Calculated properties

r2SCAN run on TbCoC in P42/mmc finished: volume per atom = 15 Å3/atom